Calculations on Rh5Cd2ZnB2 [P4/mbm] with a learned potential, quasi-harmonic to first order, at constant pressure, on a structure that the potential relaxed and DFT didn't yield a Cp at room temperature (MLIP) of 227 J/(mol K).
Calculations on LiBiF6 [R-3] with a learned potential, quasi-harmonic to first order, at constant pressure, on a structure that the potential relaxed and DFT didn't yield a Cp at room temperature (MLIP) of 172.8 J/(mol K).
With a learned potential, quasi-harmonic to first order, at constant pressure, on a structure that the potential relaxed and DFT didn't, we obtain for tetragonal Ho2AlSn2 [P4/mbm, No. 127] a Cp at room temperature (MLIP) of 125.0 J/(mol K).
When RbBr (Fm-3m) is measured, the heat capacity is 52.84 J/(mol K) (298 K). Calculations on rock-salt RbBr [Fm-3m, No. 225] with a learned potential, quasi-harmonic to first order, at constant pressure, on a structure that the potential relaxed and DFT didn't yield a Cp at room temperature (MLIP) of 51.4 J/(mol K).
Calculations on tetragonal Sc4Ru7SiAs5 [I4mm, No. 107] with a learned potential, quasi-harmonic to first order, at constant pressure, on a structure that the potential relaxed and DFT didn't yield a Cp at room temperature (MLIP) of 396 J/(mol K).
With a learned potential, quasi-harmonic to first order, at constant pressure, on a structure that the potential relaxed and DFT didn't, we obtain for SrTcB4 [Pbam] a Cp at room temperature (MLIP) of 101.4 J/(mol K).
With PET-OMat, quasi-harmonic to first order, at constant pressure (on a structure that the potential relaxed and DFT didn't), we obtain for Ti4CO2N [R-3m] a Cp at room temperature (MLIP) of 156.0 J/(mol K).
Calculations on hexagonal MgIr2 [P6_3/mmc, No. 194] with a learned potential, quasi-harmonic to first order, at constant pressure, on a structure that the potential relaxed and DFT didn't yield a Cp at room temperature (MLIP) of 71.7 J/(mol K).